DFT results

According to r²SCAN+U, Fe1 Ni8 O9 (I4/mmm) has a unit cell volume (36 atoms) of 333.4 Å³.